First-principles data

Within r2SCAN, orthorhombic PdBa2O4 (No. 65) is found to have a harmonic mean of the directional hole effective masses of 1.183 m₀.
Within r2SCAN, Mg5HgSTe5 (Pmm2) (on the lattice of Cd5HgSTe5) is found to have a harmonic mean of the directional hole effective masses of 0.524 m₀.